According to r2SCAN+rVV10, La₆S₅ in C2/m has an incompressibility of 73 GPa.
At the DFT (r2SCAN) level, Hf₂Rh₃In₂ in R3̄m shows an incompressibility of 148 GPa.
According to MACE-MPA-0 (machine-learned potential), LaCo3CuC in P6/mmm has an incompressibility of 139 GPa.
At the DFT (r2SCAN) level, ZrTi₂Co₂ in I4/mmm shows an incompressibility of 155 GPa.
At the DFT (PBEsol) level, CaMg₂Zn₃ in P4/mmm shows an incompressibility of 48 GPa.
According to r2SCAN+U+rVV10, fluckite (CaMn(HAsO₄)₂·2H₂O) has an incompressibility of 50 GPa.
According to MACE-MPA-0 (machine-learned potential), SrLa₄Mg in P4/mmm has an incompressibility of 27 GPa.
At the DFT (r2SCAN) level, ScHfNi₂Al₄ in Amm2 shows an incompressibility of 130 GPa.
At the SevenNet-l3i5 (machine-learned potential) level, Ba₂CdH₆ in I4/mmm shows an incompressibility of 37 GPa.
At the DFT (r2SCAN) level, In₃GaSe₃ in Pnnm shows an incompressibility of 27 GPa.
According to r2SCAN+rVV10, NbS₂Cl₂ in C2/m has an incompressibility of 31 GPa.
According to r2SCAN+rVV10, C₄H₁₄Br₄N₂Sn in P2₁/c has an incompressibility of 12 GPa.
At the r2SCAN+U level, BaMo2F8 in Immm shows an incompressibility of 59 GPa.
According to DFT (r2SCAN), CaCu(AsO₄)(OH) in P2₁2₁2₁ has an incompressibility of 93 GPa.
According to DFT (r2SCAN), Fe8N in I4/mmm has an incompressibility of 196 GPa.
At the r2SCAN+U level, Cs₂MnO₂ in Ibam shows an incompressibility of 27 GPa.